SrCa$_{2}$Al$_{2}$Ge$_{2}$ (Immm, no. 71) | r2SCAN | formation energy: -0.6 eV atom⁻¹
FeMn$_{2}$Te$_{4}$ (C2/m, no. 12) | r2SCAN (remark: doubtful: it includes the strain energy of another functional's geometry) | formation energy: -0.2 eV atom⁻¹
LiBaBO$_{3}$ (C2/m, no. 12) | PBEsol | formation energy: -2.6 eV atom⁻¹
Hf$_{2}$ZrNbN$_{4}$ (Pmmm, no. 47) | LDA (remark: doubtful: it includes the strain energy of another functional's geometry) | formation energy: -2.0 eV atom⁻¹
ZrTeFI (R3m, no. 160) | HSE06+D3(BJ) | formation energy: -1.9 eV atom⁻¹
TiVGeC (P6$_{3}$mc, no. 186) | r2SCAN | formation energy: -0.7 eV atom⁻¹
Ba$_{2}$SnSb$_{2}$ (Immm, no. 71) | AM05 (remark: doubtful: it includes the strain energy of another functional's geometry) | formation energy: -0.8 eV atom⁻¹
U$_{2}$PtCu$_{3}$Si$_{4}$ (P-4m2, no. 115) | r2SCAN | formation energy: -0.6 eV atom⁻¹
CaSi$_{2}$B$_{2}$O$_{8}$ (P-1, no. 2) | r2SCAN | formation energy: -2.8 eV atom⁻¹
Ir$_{4}$CuAuZn$_{6}$ (C2/m, no. 12) | LDA (remark: doubtful: it includes the strain energy of another functional's geometry) | formation energy: -0.2 eV atom⁻¹
MoCu (Pnma, no. 62) | PBEsol | formation energy: 0.2 eV atom⁻¹
HoMn6Sn6 (P6/mmm) | r2SCAN | formation energy: -0.2 eV atom⁻¹
Te$_{2}$PtS$_{6}$ (C2/m, no. 12) | r2SCAN (remark: doubtful: it includes the strain energy of another functional's geometry) | formation energy: -0.1 eV atom⁻¹
Mg14CrAl (Amm2) | r2SCAN | formation energy: 0.0 eV atom⁻¹
Cu2Zr2O5 (P-1) | r2SCAN | formation energy: -2.5 eV atom⁻¹
BiSe2 (Ibam) | r2SCAN | formation energy: -0.1 eV atom⁻¹
Sc4AsTeSeS (P2/m, No. 10) | PBEsol | formation energy: -1.6 eV atom⁻¹
Hf$_{6}$PdAs$_{2}$ (P-62m, no. 189) | r2SCAN | formation energy: -0.7 eV atom⁻¹
C$_{11}$H$_{12}$O$_{4}$ (P-1, no. 2) | r²SCAN+rVV10 | formation energy: -0.3 eV atom⁻¹
Ga$_{5}$NP$_{4}$ (Imm2, no. 44) | LDA (remark: doubtful: it includes the strain energy of another functional's geometry) | formation energy: -0.4 eV atom⁻¹
HZO (Pc, no. 7) | LDA (remark: doubtful: it includes the strain energy of another functional's geometry) | formation energy: -3.9 eV atom⁻¹
Ti$_{3}$V$_{2}$O$_{9}$ (C2/c, no. 15) | r²SCAN+U | formation energy: -3.0 eV atom⁻¹
Rh$_{3}$In (P6$_{3}$/mmc, no. 194) | r²SCAN+SOC | formation energy: -0.2 eV atom⁻¹
SrAl2SnO6 (R3) | LDA (remark: doubtful: it includes the strain energy of another functional's geometry) | formation energy: -2.9 eV atom⁻¹